formula	functional	remark	real part of the refractive index at 633 nm
amorphous 22In2O3-42.7SnO2-35.4SiO2 (mol%)	r2SCAN with HSE06's shift	a learned potential made the glass	1.901